{"compound": "potassium thallium chloride (KTlCl4)", "space_group": "I41/a", "method": "GW (G₀W₀@r2SCAN)", "calculated electronic band gap [eV]": 5.0}
{"compound": "C18H10Cl2N2O4", "space_group": "P21/c", "system": "at 6 GPa", "method": "rVV10", "calculated electronic band gap [eV]": 0.0}